Crystal; Symmetry; Case; Theory; Remark; Result
MgGaAlSe4; I-4; -; r2SCAN and r2SCAN+rVV10; signs depend on the cell's orientation; "linear electro-optic coefficient r41 -2.65 pm/V; linear electro-optic coefficient r63 -2.16 pm/V; linear electro-optic coefficient r13 0.40 pm/V; linear electro-optic coefficient r51 0.18 pm/V"
intermetallic WCoIr2; Cmcm, no. 63; -; r2SCAN meta-GGA; -; "Fermi-level DOS including spin-orbit effects 0.51 per eV per atom; cohesive energy with SOC 6.50 eV per atom"
bismuth copper aluminum sulfide Bi2CuAlS5; Pnma, no. 62; -; r2SCAN+rVV10; -; "D_calc 5.49 g/cm³; energy relative to the most stable decomposition products 56 meV per atom; cohesive energy per atom 3.78 eV per atom"
Np2AsON; P3m1, no. 156; -; r2SCAN meta-GGA; -; "bulk resistivity times mean free path along the axis where the product is largest 607 ×10⁻¹⁶ Ω m²; transport spin polarisation 100 %"
calcite-type FeBO3; -; -; DFT-LDA; -; magnetization M 0.00 Bohr magnetons per atom
intermetallic NiIr3Co4; C222, no. 21; -; r2SCAN+rVV10; -; magnetization M 1.18 Bohr magnetons per atom
PrPS; Pnma, no. 62; -; r2SCAN meta-GGA; -; "5d-projected electron count per Pr site in the occupied bands 1.9; 3p-projected electron count per P site in the occupied bands 3.5; 3p-projected electron count per S site in the occupied bands 4.7; occupied S 3p band centre relative to the VBM -2.61 eV"
strontium zirconium titanium oxide Sr2ZrTiO6; Fm-3m, no. 225; -; r2SCAN meta-GGA; "has imaginary modes; without LO-TO splitting"; ω_max(Γ) 852 cm^-1
intermetallic Co4RhAl5; P4/mmm, no. 123; -; r2SCAN meta-GGA; -; "⟨q_Bader⟩(Co) -1.99 e; ⟨q_Bader⟩(Rh) -2.14 e; ⟨q_Bader⟩(Al) 2.02 e"
Ge3C2; I-4m2, no. 119; -; GGA-PBEsol; -; electronic density of states near the Fermi level (within about 0.4 eV) 0.159 states/eV per atom
scandium tin oxide Sc4SnO8; C2/m, no. 12; on the lattice of Ga4SnO8; r2SCAN meta-GGA; -; "wavenumber of the lowest-lying optical phonon at the Brillouin zone centre (negative if imaginary) 117.9 cm^-1; one-third of the trace of the high-frequency dielectric tensor 4.100; n∞ (orientational average) 2.025"
calcium nitride Ca2N; R-3m, no. 166; -; revPBE; -; formation energy -0.64 eV per atom
Hf2ZrGeO8; I-42m; -; r2SCAN shifted to the HSE06 gap; -; "index of refraction at 589 nm for light polarized perpendicular to the c-axis 2.11; refractive index nc at 589 nm 2.05"
silver iron indium telluride AgFe2InTe4; I-42m, no. 121; -; UppASD on a fit to orders in HSE06; -; Néel temperature TN adopted in atomistic spin dynamics (ASD) 278 K
chromium molybdenum selenide CrMoSe4; P-6m2, no. 187; -; HSE06 hybrid DFT; -; calculated band-gap energy 0.00 eV
intermetallic La4YIn; P21/m, no. 11; -; r2SCAN meta-GGA; metallic, and in good metals electrons carry most of the heat; "bulk-to-shear modulus ratio 1.89; longitudinal sound velocity 3.01 km s⁻¹; transverse sound velocity 1.68 km s⁻¹; Debye velocity 1.87 km s⁻¹; Debye temperature TD 173 K; minimum lattice thermal conductivity 0.34 W m⁻¹ K⁻¹"
GeGa2O4; Ama2, no. 40; substitutional hydrogen impurity at the oxygen site (H_O) (site 1 of 3), 1 in 24; SevenNet-0 (machine-learned potential); -; substitution energy E_sub 3.37 eV
titanium tin silicide Ti5SnSi2; I4/mcm, no. 140; -; r2SCAN meta-GGA; -; "Ti 3d partial density of states at the Fermi level per eV per Ti atom 1.05; Sn 5s partial density of states at the Fermi level per eV per Sn atom 0.008; Sn 5p partial density of states at the Fermi level per eV per Sn atom 0.14; Si 3p partial density of states at the Fermi level per eV per Si atom 0.11"
strontium copper plutonium selenide SrCuPuSe3; Cmcm, no. 63; -; r2SCAN+rVV10; -; "absolute local spin moment on Pu including SOC 4.60 Bohr magnetons; net μ_spin (SOC) 4.84 μB per formula unit"
BaRaCaWO6; F-43m; -; r2SCAN meta-GGA; -; "wavenumber of the lowest-lying optical phonon at the Brillouin zone centre (negative if imaginary) 19.22 cm^-1; one-third of the trace of the high-frequency dielectric tensor 4.181; n∞ (orientational average) 2.045; birefringence (ne − no) 0.000"
silver gold fluoride Ag8AuF6; P-3, no. 147; -; r2SCAN meta-GGA; -; "electric field gradient Vzz at F 2.55 ×10²¹ V/m²; electric field gradient asymmetry η at the fluorine nucleus 0.77"
intermetallic Co2Al3; I4/mmm, no. 139; -; r2SCAN meta-GGA; -; "Co 3d partial density of states at the Fermi level per eV per Co atom 0.27; Al 3p partial density of states at the Fermi level per eV per Al atom 0.15"
SrPbHf2O6; P4/mmm; -; r2SCAN meta-GGA; -; cell volume per atom 13.9 Å^3/atom
CaPo; Fm-3m, no. 225; at 300 K; r2SCAN+rVV10; -; "phonon frequency at 50% of cumulative κ_lat (grain size 100 nm) 53 cm^-1; phonon frequency at 90% of cumulative κ_lat (grain size 100 nm) 72 cm^-1"
Zr3HfC2Sb2; P3m1, no. 156; -; r2SCAN meta-GGA; -; "Re(ε) at 633 nm -5.3; imaginary relative permittivity (2nk) at 633 nm 18"
RuB2(001) [Pmmn] deposited on NbAs(001) [I41md]; -; -; r2SCAN+rVV10; -; shortest nearest-neighbour distance across the interface 2.29 Å
strontium aluminum phosphide Sr3Al2P4; Pnnm, no. 58; -; r2SCAN+rVV10; -; "F_vib including zero-point energy at 50 K 39 meV per atom; F_vib including zero-point energy at 100 K 37 meV per atom; F_vib including zero-point energy at 200 K 21 meV per atom; F_vib including zero-point energy at 298 K -4 meV per atom; F_vib including zero-point energy at 600 K -122 meV per atom; F_vib including zero-point energy at 1000 K -338 meV per atom"
C30H20Cu4N2O16; P-1, no. 2; -; r2SCAN+rVV10; -; "elastic stiffness constant C11 31.1 GPa; elastic stiffness constant C12 17.3 GPa; elastic stiffness constant C13 11.8 GPa; elastic stiffness constant C22 67.3 GPa; elastic stiffness constant C23 40.3 GPa; elastic stiffness constant C33 122 GPa"
K2Se2; P-62m; -; r2SCAN + spin-orbit coupling; The undoped crystal's own electrons and holes change the coefficient by 10 μV/K or more up to 10¹⁹ per cm³ at 900 K, and the second set's often at heavier doping and lower temperature too. Those values, of which some even have their sign reversed, hang on the gap, and on giving electrons and holes the same relaxation time. r2SCAN usually makes a gap too narrow. HSE06 gives these bands a gap of 1.54 eV; "undoped thermopower at 600 K with ∇T along a 185 μV K⁻¹; undoped thermopower at 900 K with ∇T along a 186 μV K⁻¹; Seebeck coefficient along c at zero doping and T = 600 K -712 μV K⁻¹; Seebeck coefficient along c at zero doping and T = 900 K -538 μV K⁻¹"
Y2PTe(11-20) surface; P63/mmc, no. 194; 6.1 Å film; GGA-PBEsol; -; surface energy per unit area 1.28 J/m2
Ag2GeF6; P21/c; -; r2SCAN meta-GGA; -; "energy above hull (E_hull) 6 meV per atom; cohesive energy per atom 3.70 eV per atom; D_calc 5.22 g/cm³"
β-Sn; I41/amd; -3.6% uniaxial strain along [100]; optB86b-vdW; -; wavenumber of the lowest-lying optical phonon at the Brillouin zone centre (negative if imaginary) 32.33 cm^-1